Calculated properties

formula & space group & case & theory & result \\
\hline
Fm-3m KCl(110) on I-42d AgGaTe2(110) & - & - & r2SCAN+rVV10 with HSE06 band edges & VBO (film relative to the substrate) -3.66 eV; CBO (film relative to the substrate) 1.88 eV \\
B$_{4}$SbAsP$_{2}$ & Pm & +3% shear deformation between [010] and [001] & DFT-HSE06 & calculated energy band gap 0.9 eV \\
BaHgS$_{2}$ & Pmc2$_{1}$ & - & DFT-r2SCAN & index of refraction for a-polarized light 2.453; refractive index for light polarized along the b axis 2.475; refractive index for polarisation parallel to the c-axis 2.493 \\
Ba$_{2}$AlTaO$_{6}$ (barium aluminum tantalate) & Fm$\bar{3}$m & - & HSE06+BSE & lowest direct exciton binding energy 0.763 eV; refractive index at 589 nm including excitonic effects 2.246 \\
AgBSe$_{2}$ & Pna2$_{1}$ & - & DFT-r2SCAN & energy above the convex hull 71 meV atom⁻¹; cohesive energy 3.64 eV per atom; density 5.94 g/cc \\
HgCd$_{2}$SeS$_{2}$ & Imm2 & - & r2SCAN+rVV10 & density 5.99 g/cc; formation energy ΔE$_{cp}$ relative to the most competing phases 31 meV atom⁻¹; cohesive energy 2.62 eV per atom \\
Ca$_{2}$GdO$_{3}$ & P$\bar{3}$m1 & - & DFT-r2SCAN & stiffness matrix element C$_{11}$ 232 GPa; stiffness matrix element C$_{12}$ 69.9 GPa; stiffness matrix element C$_{13}$ 80.8 GPa; stiffness matrix element C$_{33}$ 230 GPa; stiffness matrix element C$_{44}$ 92.7 GPa; stiffness matrix element C$_{14}$ 14.7 GPa \\
CoPb2 & I4/mcm & - & DFT-PBEsol & average DOS within approximately ±0.4 eV of the Fermi level 0.907 states/eV per atom; largest normal-mode wavenumber at the simulation cell's Brillouin-zone center 159.9 cm⁻¹ \\
Hf2Zr2C3 & C2/c & (001) surface & DFT-r2SCAN & surface energy per unit area 1.9 J m⁻² \\
LaZn$_{3}$Sb$_{3}$ & P6$_{3}$/mmc & - & r2SCAN+rVV10 & energy above the convex hull 39 meV atom⁻¹; cohesive energy 2.98 eV per atom; density 6.16 g/cc; formation enthalpy with spin-orbit coupling -0.457 eV per atom \\
NbMoB$_{2}$ & Pmc2$_{1}$ & - & DFT-HSE06 & cell volume per atom 11 Å³/atom \\
La$_{2}$RhIrAs$_{2}$O$_{2}$ & P$\bar{4}$m2 & - & DFT-r2SCAN & per-atom electron population of the occupied La(5d) states 1.4; lanthanum 5d band centre (filled states only, Fermi level at zero) -4.59 eV; per-atom electron population of the occupied La(4f) states 0.2; lanthanum 4f band centre (filled states only, Fermi level at zero) -3.66 eV; per-atom electron population of the occupied Rh(4d) states 8.2; rhodium 4d band centre (filled states only, Fermi level at zero) -3.53 eV \\
Cs6Au3H2Cl & C2/m & - & r2SCAN+rVV10 & size of the Cl NMR quadrupolar coupling C$_{Q}$ 0.837 MHz; highest pure quadrupole resonance frequency of chlorine 0.451 MHz \\
Rb2NiBrCl2I & Amm2 & - & M08-SO & calculated energy band gap 5.5 eV \\
In$_{3}$Sn$_{2}$Bi$_{2}$ & Immm & - & r2SCAN+rVV10 & unscreened free-electron (Drude) plasma energy 7.72 eV; smallest principal value of unscreened ħω_p 7.00 eV; ħω of the lowest plasmon 12.16 eV; negative of the ratio of the real to the imaginary part of the permittivity at 633 nm 0.94; fraction of incident sunlight absorbed by an opaque specimen 19 %; visible transmittance T$_{vis}$ at a film thickness of 10 nm 12 % \\
Tl$_{2}$(IO$_{3}$)$_{3}$ & P$\bar{1}$ & - & derived from HSE06, and from the study of self-trapping (r2SCAN, with the carrier's self-interaction removed), with any spin-orbit correction & calculated bandgap with any SOC correction, minus the depth of the hole polaron level 1.07 eV \\